r²SCAN+U+rVV10 run on RbTl2VCl5 (Immm) finished: dNN(V–Cl) = 2.42 Å, dNN(Tl–Cl) = 3.10 Å, dNN(Rb–Cl) = 3.52 Å
DFT-r2SCAN run on Y2ScAlO (P4/mmm) finished: dNN(Sc–O) = 2.18 Å, dNN(Y–O) = 2.38 Å, dNN(Y–Al) = 3.22 Å
DFT-r2SCAN run on Ti3Au2In (P4/mmm) finished: dNN(Ti–Au) = 2.84 Å, distance between nearest indium atoms = 2.94 Å
DFT-r2SCAN run on Ca3MnN3 (P63/m) finished: dNN(Mn–N) = 1.77 Å, dNN(Ca–N) = 2.42 Å
DFT-r2SCAN run on Sr4InGa2 (R-3m) finished: dNN(Sr–Ga) = 3.37 Å, dNN(Sr–In) = 3.43 Å
r²SCAN+rVV10 run on PbU2Se5 (P21/c) finished: dNN(U–Se) = 2.80 Å, dNN(Pb–Se) = 2.92 Å
DFT-r2SCAN run on Hf3TiRu2 (P4/mmm) finished: dNN(Hf–Ru) = 2.80 Å, dNN(Hf–Ti) = 2.96 Å
r²SCAN+U run on CuMnAm2O6 (P21/c) finished: dNN(Mn–O) = 1.91 Å, dNN(Cu–O) = 1.96 Å, dNN(Am–O) = 2.29 Å
DFT-r2SCAN run on Y2PtZn3 (Pmm2) finished: distance between nearest zinc atoms = 2.49 Å, dNN(Pt–Zn) = 2.58 Å, dNN(Y–Pt) = 3.01 Å
DFT-r2SCAN run on NH4FrF2 (Pnma) finished: dNN(N–H) = 1.03 Å, dNN(H–F) = 1.59 Å, dNN(Fr–F) = 3.10 Å
DFT-r2SCAN run on Ba6Ca7 (R-3m) finished: distance between nearest calcium atoms = 3.86 Å, distance between nearest barium atoms = 4.02 Å, dNN(Ba–Ca) = 4.28 Å
DFT-r2SCAN run on Cs4Pa3Ge4O17 (C2/m) finished: dNN(Ge–O) = 1.74 Å, dNN(Pa–O) = 2.13 Å, dNN(Cs–O) = 3.01 Å
r²SCAN+rVV10 run on Sr2GeTe4 (P2_1/m) finished: dNN(Ge–Te) = 2.57 Å, dNN(Sr–Te) = 3.35 Å
DFT-r2SCAN run on Hf5FeCo4 (P4/mmm) finished: dNN(Hf–Fe) = 2.72 Å, dNN(Hf–Co) = 2.73 Å
r²SCAN+U run on Mn5Fe(PO4)6 (P1) finished: dNN(P–O) = 1.50 Å, dNN(Mn–O) = 1.83 Å, dNN(Fe–O) = 1.92 Å
DFT-r2SCAN run on Ba2AuZn4Ge3 (P-4m2) finished: dNN(Zn–Ge) = 2.57 Å, dNN(Au–Zn) = 2.63 Å, dNN(Ba–Zn) = 3.45 Å